AlCdSbTe [R3m]; r2SCAN+rVV10 and r2SCAN (remark: signs depend on the cell's orientation); piezoelectric matrix element e15 (stress-charge form): 0.02 C/m2; piezoelectric matrix element e22 (stress-charge form): 0.00 C/m2; piezoelectric matrix element e31 (stress-charge form): 0.01 C/m2; piezoelectric matrix element e33 (stress-charge form): 0.10 C/m2
Al2CaSiN4 [Pmn21]; DFT (r2SCAN) (remark: signs depend on the cell's orientation); piezoelectric matrix element e15 (stress-charge form): 0.39 C/m2; piezoelectric matrix element e24 (stress-charge form): 0.66 C/m2; piezoelectric matrix element e31 (stress-charge form): 0.60 C/m2; piezoelectric matrix element e32 (stress-charge form): 0.53 C/m2; piezoelectric matrix element e33 (stress-charge form): -1.12 C/m2